{"formula": "cubic Ti₄O", "sg": "Pm3̄m", "xc": "r2SCAN+SOC", "volume of the unit cell (Z = 1) [Å³]": 71.34}
{"formula": "tetragonal TiVSi", "sg": "I4/mmm", "xc": "DFT-HSE06", "volume of the unit cell (Z = 4) [Å³]": 169.6}
{"formula": "orthorhombic SnCs₂Br₃ClI₂", "sg": "Fmm2", "xc": "DFT-r2SCAN", "volume of the unit cell (Z = 4) [Å³]": 1420}
{"formula": "trigonal ZrSrTeO₆", "sg": "P3̄1c", "xc": "DFT-r2SCAN", "volume of the unit cell [Å³]": 267.3, "number of atoms in the cell": 18, "volume per atom [Å³]": 14.85}
{"formula": "hexagonal Al₃FeLa₃Si₂", "sg": "P6̄2m", "xc": "r2SCAN+rVV10", "volume of the unit cell [Å³]": 192.9, "number of atoms in the cell": 9}
{"formula": "rhombohedral BTO", "sg": "R3m", "xc": "rigid-ion Morse (force field)", "remark": "doubtful", "volume of the unit cell (hexagonal axes) [Å³]": 192.4, "number of atoms in the cell": 15}
{"formula": "MnP-type PtGe", "sg": "Pnma", "xc": "DFT-PBE", "volume of the unit cell [Å³]": 135.0, "number of atoms in the cell": 8, "volume per atom [Å³]": 16.88}
{"formula": "tetragonal Cu₂Sc₂Ba₃O₅Se₂", "sg": "I4/mmm", "xc": "DFT-PBEsol", "volume of the unit cell [Å³]": 469.9, "number of atoms in the cell": 28}
{"formula": "Rh4Zn3As", "sg": "P4/mmm", "xc": "DFT-r2SCAN", "volume of the unit cell [Å³]": 107.4, "number of atoms in the cell": 8, "volume per atom [Å³]": 13.42}
{"formula": "hexagonal CdAu", "sg": "P6̄m2", "xc": "DFT-PBEsol", "volume of the unit cell (2 atoms) [Å³]": 36.27}
{"formula": "tetragonal Sn₂ZnK₂Se₆", "sg": "P4/ncc", "xc": "SCAN", "volume of the unit cell [Å³]": 1334, "number of atoms in the cell": 44}
{"formula": "trigonal SnGePb₄", "sg": "P3m1", "xc": "DFT-PBEsol", "volume of the unit cell [Å³]": 222.0, "number of atoms in the cell": 6, "volume per atom [Å³]": 37.00}